Simulation summary

Task: estimate the DFT (r2SCAN) result for WC-type rhenium monocarbide.
Answer: crystal density 16.49 g cm⁻³, cohesive energy 7.39 eV atom⁻¹ and N(E<sub>F</sub>) 0.362 per eV per atom

Task: estimate the DFT (r2SCAN) result for Ba<sub>4</sub>InNbO<sub>8</sub> in P4/nmm, tetragonal.
Answer: crystal density 6.33 g cm⁻³, ΔE vs. competing phases 22 meV atom⁻¹ and cohesive energy 5.71 eV atom⁻¹

Q: What does DFT (r2SCAN) give for ZnBe<sub>5</sub>N<sub>4</sub> in P3m1, trigonal?
A: The crystal density is 3.70 g cm⁻³, the ΔE vs. competing phases is 56 meV atom⁻¹ and the cohesive energy is 4.93 eV atom⁻¹.

Task: estimate the DFT (PBE) result for nickel monoaluminide in P2<sub>1</sub>3, cubic.
Answer: crystal density 5.75 g cm⁻³, ΔE vs. competing phases 24 meV atom⁻¹, cohesive energy 4.73 eV atom⁻¹ and N(E<sub>F</sub>) 0.32 per eV per atom
In experiments on NiAl (B2, Pm-3m), the density is 5.9 g/cm³.